1. SrIn2Sn (P21/m): r²SCAN CIELAB lightness L* 81, CIELAB a* (+ red, − green) -1, b* (CIELAB color) 1, chroma in the CIE L*a*b* colour space 2
2. FeSiP₃O₁₁ (R3̄c), absolute temperature 600 K: r2SCAN+U third-order force as a percentage of the second-order force for classical thermal displacements 19, percent of heat-carrying phonon scattering due to four-phonon processes 32, percentage of lattice thermal conductivity from wave-like tunnelling 41